Calculated properties

Task: estimate the r2SCAN with HSE06 band edges result for a native O interstitial in orthorhombic ZnTa₂O₆ (Pbcn) (remark: further charges may be stable).
Answer: zero-phonon line for hole capture in charge state -2 2.50 eV

Task: estimate the r2SCAN+U result for MnGaAlO4 (Cmcm) (at 600 K).
Answer: cubic force at classical thermal amplitudes (% of harmonic) 23, four-phonon scattering as a percentage of all scattering of heat-carrying phonons 11 and percentage contribution of tunneling to thermal conductivity 8

Q: What does r2SCAN+U+rVV10 give for trigonal TlVSbI₆ (P312)?
A: The VB1–VB2 splitting in the spin channel of the VBM is 0.02 eV.

Task: estimate the r2SCAN result for orthorhombic La₃Zn₉Al₂ (Immm).
Answer: real dielectric function ε_1(633 nm) -3.3 and ε_2 at 633 nm 29

Task: estimate the HSE06 result for a neutral Ru vacancy defect in tetragonal Ru₂GeSn (P4/mmm) (periodic cell with 32 atoms).
Answer: near-Fermi-level density of states (DOS, window half-width ≈ 0.4 eV) 0.221 states/eV per atom

Task: estimate the r2SCAN+U result for CrAsO4 (Imma).
Answer: net magnetization 0.17 Bohr magnetons per atom

Task: estimate the vdW-DF2 result for a neutral Cl vacancy defect in tetragonal SrClBr (P4/nmm) (periodic cell with 24 atoms) (remark: doubtful: a missing or small moment may come from starting with too little spin, or none).
Answer: total spin magnetic moment of the cell 0.000 μB and maximum atom-resolved spin moment 0.000 μB

Q: What does r2SCAN+rVV10 give for monoclinic CaHPO₃·H₂O (P2₁/c)?
A: The EFG V_zz (Ca) is -2.17 ×10²¹ V/m², the Ca-site field-gradient asymmetry parameter is 0.50, the absolute value of eQV_zz/h at the calcium nucleus is 2.14 MHz, the highest Ca NQR frequency is 0.447 MHz, the EFG V_zz (P) is 1.73 ×10²¹ V/m² and the P-site field-gradient asymmetry parameter is 0.89.

Q: What does rSCAN give for cubic Ti₃Sn (Pm3̄m) ([111] axis strained uniaxially by +0.5%)?
A: The near-Fermi-level density of states (DOS, window half-width ≈ 0.2 eV) is 1.239 states/eV per atom.

Task: estimate the r2SCAN+SOC result for TiV2Si2C5 (P3m1).
Answer: formation energy -0.16 eV atom⁻¹

Q: What does r2SCAN+rVV10 give for orthorhombic Cs₂HgZrSe₄ (Fddd)?
A: The hull distance is 37 meV/atom, the cohesive energy of the solid is 3.65 eV atom⁻¹, the mass density is 4.99 g/cm³ and the E_form (SOC) is -1.269 eV atom⁻¹.

Task: estimate the WC result for InTlBi2 (I-42d).
Answer: near-Fermi-level density of states (DOS, window half-width ≈ 0.2 eV) 0.177 states/eV per atom